Calculated properties

Formula	Symmetry	System	Theory	Remark	Result
NTe₂O₇	Pnma	-	hybrid DFT (HSE06)	-	calculated band gap 0.00 eV
Y₂Pd₄InSn	P-3m1	-	DFT (r2SCAN)	metallic, and in good metals electrons carry most of the heat	ratio of bulk to shear moduli (K/G) 2.89; compressional wave velocity 4.36 km s⁻¹; shear wave velocity 2.12 km s⁻¹; Debye velocity 2.39 km s⁻¹; θD 261 K; κ_min 0.65 W m-1 K-1
SnTeS4	P2/m	-	r2SCAN+rVV10	-	electron effective mass m* (in-plane) 0.40 m_e; density-of-states mass of conduction electrons 0.73 m_e; Nc at 300 K 1.6e+19 per cm³; splitting between the lowest and second-lowest conduction bands 0.98 eV; hole effective mass mp* 0.68 m_e; mh* (∥ layers) 0.52 m_e
Ti₄AsTe₅	C2/m	-	DFT (r2SCAN)	-	average QTAIM atomic volume of Ti 11.1 Å3; average QTAIM atomic volume of As 25.4 Å3; average QTAIM atomic volume of Te 34.8 Å3
Ca₂LaAl₉	R-3m	-	DFT (r2SCAN)	-	unscreened free-electron (Drude) plasma energy 3.94 eV; minimum unscreened plasma energy over polarizations 3.66 eV; lowest plasmon energy ħω_pl 13.65 eV; plasmonic figure of merit −ε′/ε″ at 633 nm 0.52; solar absorptance αs (opaque) 30 %; daylight transmittance of a 10 nm film 18 %
La3CoAlS7	P63	(10-10) surface, ending in S over 2 Co, from the bulk band edges	hybrid DFT (HSE06)	-	surface ionization potential 6.94 eV
PtAsS₄	C2/m	-	r2SCAN+rVV10	-	1D u_rms(Pt) at 0 K 0.029 Å; 1D u_rms(As) at 0 K 0.041 Å; 1D u_rms(S) at 0 K 0.050 Å
Cs₅In(P₂Se₆)₂	P4₂/m	-	r2SCAN+rVV10	-	electron effective mass in the ab plane 0.95 m_e; electron m* (∥ c) 0.72 m_e
Rb₂CaP₂O₆	R-3m	-	hybrid DFT (HSE06)	-	net magnetic moment μ 0.00 μB/atom
Ba₂CaB₂N₄	P2₁/c	-	hybrid DFT (HSE06)	-	calculated Eg (with SOC) 3.59 eV
non-crystalline Ta₀.₆₉Ti₀.₁₉Sr₀.₁₂Ox	-	-	r2SCAN with HSE06's shift	a learned potential made the glass	calculated Eg (Tauc) 4.522 eV; refractive index at 633 nm 2.097
Nb6AlSn	Pm-3	-	DFT (r2SCAN)	-	Bader partial charge averaged over Nb sites 0.18 e; Bader partial charge averaged over Al sites -0.01 e; Bader partial charge averaged over Sn sites -1.07 e
orthorhombic GeSe(100) on top of rhombohedral Th₃N₄(0001)	-	-	r2SCAN+rVV10	-	work of separation W_sep 0.735 J m-2; smallest cross-interface atomic separation 1.91 Å; interfacial dipole energy 0.605 eV
SrUZrS₆	P-31c	-	r2SCAN+rVV10	-	E_hull 108 meV/atom; E_coh 5.30 eV atom⁻¹; calculated density 4.26 g/cm³; formation enthalpy with spin-orbit coupling -1.725 eV atom⁻¹
Y2CuSn	Amm2	-	DFT (r2SCAN)	-	unscreened free-electron (Drude) plasma energy 2.51 eV; minimum unscreened plasma energy over polarizations 1.84 eV; lowest plasmon energy ħω_pl 13.08 eV; plasmonic figure of merit −ε′/ε″ at 633 nm 0.15; solar absorptance αs (opaque) 51 %; daylight transmittance of a 10 nm film 37 %
Sr₄RhPd	C2/c	-	DFT (r2SCAN)	-	volume per atom 33.2 Å^3/atom